Simulation summary

| formula | space group | system | functional | remark | result |
|---|---|---|---|---|---|
| BaSrGa | No. 216 | - | HISS | - | softest optical mode frequency at q = 0 (negative if unstable) 94.32 cm^-1 |
| BiSAt | No. 11 | +4.5% uniaxial strain along [100] | DFT-LDA | - | calculated Eg (direct) 1.468 eV |
| YNi6Zn6 | No. 71 | - | r2SCAN meta-GGA | metallic, and in good metals electrons carry most of the heat | bulk-to-shear modulus ratio 2.50; vl 5.17 km s⁻¹; transverse acoustic velocity 2.64 km s⁻¹; vm 2.96 km s⁻¹; ΘD 374 K; κ_min 1.0 W/m·K |
| ordered KMgSb0.5P0.5 | No. 99 | - | r2SCAN+rVV10 shifted to the HSE06 gap | - | calculated absorption onset energy minus bandgap 0.14 eV; direct absorption onset at α = 10 μm⁻¹ 3.06 eV; direct optical absorption coefficient α at λ = 589 nm 1.2 per μm; η_max of an ideal 0.5 μm thick solar cell (direct transitions only) 19.8 % |
| PtHgF6 | R-3 | +0.8% uniaxial strain along [0001] | HSE06 hybrid DFT | - | calculated energy band gap 3.67 eV |
| SrPrEuNbO6 | No. 2 | - | HSE06 hybrid DFT | 4f levels left out | calculated Eg (with SOC) 1.37 eV |
| Cu4HfSe4 | I-42m | - | r2SCAN meta-GGA | - | ΔEf -0.58 eV per atom |
| K2Na2ZrS3Se | No. 8 | - | MACE-MPA-0 (machine-learned potential) | doubtful: the cells may differ in a second way, such as a distortion that only some of them made, so their differences needn't come from the stated change | atomic volume 34.8 Å³ per atom |
| Na2CeCu2Se4 | C2/m | - | HSE06 hybrid DFT | - | calculated direct band gap 1.18 eV; calculated Eg (with SOC) 0.92 eV; calculated minimum direct band gap with spin-orbit coupling 1.09 eV |
| Ba2ReH7 | No. 8 | - | vdW-DF-cx | - | atomic volume 14.1 Å³ per atom |
| C11H16N2O2SiW | P-1 | - | r2SCAN+rVV10 | - | m*_DOS (electrons) 16 m_0; effective density of states for electrons at room temperature 1.7e+21 cm^-3; splitting between the lowest and second-lowest conduction bands 0.02 eV; effective mass of a hole (m*h) 8.0 m_0; hole DOS effective mass 7.6 m_0; valence-band effective DOS at room temperature 5.2e+20 cm^-3 |
| Tl3ScPu2Se6 | No. 12 | - | r2SCAN+rVV10 | - | hull distance 6 meV per atom; crystal binding energy relative to isolated atoms 4.32 eV per atom; theoretical density 7.88 g/cm^3; E_form (SOC) -1.359 eV per atom |